Calculated properties

trigonal Ca2ZnO3 (P-3m1) by PBEsol → volume of the conventional unit cell (Z = 1) 72.96 Å³
rhombohedral AuScSSe (R3m) by PBE → conventional cell volume (hexagonal axes, Z = 3) 248.2 Å³
tetragonal Ta3W2Nb (P4/mmm) by HSE06 → conventional cell volume 103.1 Å³, number of formula units Z 1
cubic V2MoCr (F-43m) by mBEEF → volume of the conventional unit cell 209.2 Å³, number of atoms in the cell 16, volume per atom 13.07 Å³
cubic KRhO2 (Fd-3m) by PET-MAD-S 1.6 (machine-learned potential) → unit cell volume 788.0 Å³, number of formula units Z 16, volume per atom 12.31 Å³
Mg4Pt3AuAl2 (C2) by optB88-vdW → cell volume (Z = 2) 363.1 Å³, volume per atom 18.15 Å³
monoclinic Pd3LiAg2O6 (P2/m) by SevenNet-0 (machine-learned potential) → unit-cell volume 159.7 Å³, number of formula units Z 1, volume per atom 13.31 Å³
tetragonal MnPt6Ge (P4/mmm) by r2SCAN → cell volume 120.8 Å³, number of formula units Z 1
Ga4B6O15 (R3) by r2SCAN → cell volume V (hexagonal axes) 799.5 Å³, number of atoms in the cell 75
orthorhombic InSeBr (Pmn21) by r2SCAN+rVV10 → volume of the conventional unit cell (Z = 2) 187.7 Å³, volume per atom 31.29 Å³
trigonal Ca5Cr5O14 (P-3m1) by PBE+U → conventional cell volume (24 atoms) 303.8 Å³, volume per atom 12.66 Å³
tetragonal ordered Ga0.4Al0.6Sb (I-4m2) by HSE06 → unit cell volume 583.8 Å³, number of atoms in the cell 20, volume per atom 29.19 Å³
FeTaO4 (I41/a) by r2SCAN → cell volume (Z = 4) 243.8 Å³
tetragonal Li8Al3As (I-4m2) by PBE → cell volume V (24 atoms) 377.0 Å³
orthorhombic K2MgAu9 (Pmm2) by r2SCAN → volume of the conventional unit cell (Z = 1) 257.5 Å³, volume per atom 21.46 Å³
CaYNi2 (R3m) by r2SCAN+rVV10 → unit-cell volume (hexagonal axes, 12 atoms) 283.3 Å³
orthorhombic WRh (Pmma) by HSEsol → volume of the unit cell 170.2 Å³, number of atoms in the cell 12, volume per atom 14.18 Å³
hexagonal TiCoGe (P-62m) by PBEsol → unit cell volume 119.3 Å³, number of formula units Z 3
Hf2ZrTiH4 (Cmmm) by r2SCAN → unit cell volume 191.5 Å³, number of formula units Z 2
monoclinic ScInGaAlN4 (Pm) by PBE → unit cell volume 104.8 Å³, number of atoms in the cell 8
B2 CaHg by MACE-MPA-0 (machine-learned potential) → conventional cell volume 55.02 Å³, number of atoms in the cell 2, volume per atom 27.51 Å³
cubic Na2CdZnF6 (Fm-3m) by r2SCAN → cell volume (40 atoms) 582.0 Å³
Nb3Au (Pm-3n) by PBEsol → conventional cell volume 138.5 Å³, number of formula units Z 2
monoclinic Sn3Zn3SeTe5 (P2/m) by PBEsol → unit-cell volume 310.4 Å³, number of formula units Z 1
orthorhombic Mn5Fe (Cmmm) by r2SCAN → conventional cell volume 162.8 Å³, number of atoms in the cell 12
BeB2O4 (P31) by HSE06 → unit-cell volume 296.5 Å³, number of formula units Z 6, volume per atom 7.060 Å³
trigonal KRhTe2 (P-3m1) by PET-OMat-S (machine-learned potential) → cell volume 115.4 Å³, number of formula units Z 1
NaGaTe2 (I4/mcm) by r2SCAN+rVV10 → unit-cell volume 453.1 Å³, number of atoms in the cell 16
cubic LiScCuAl (F-43m) by PBEsol → cell volume (16 atoms) 236.2 Å³
RhIrIn2 (P4/mmm) by r2SCAN → volume of the unit cell (Z = 1) 66.36 Å³, volume per atom 16.59 Å³
monoclinic MgVPO6 (Cm) by BLYP+U → cell volume V (Z = 2) 234.9 Å³, volume per atom 13.05 Å³
orthorhombic LuAlSe3 (Pnma) by r2SCAN+rVV10 → volume of the unit cell (20 atoms) 548.2 Å³